Simulation summary

GGA-PBEsol gives marcasite-type iron diselenide in #58 ([001] axis strained uniaxially by +1%) a longest Se bond length in the first coordination shell of 2.564 Å and a ⟨ε⊥⟩ of -0.235 %.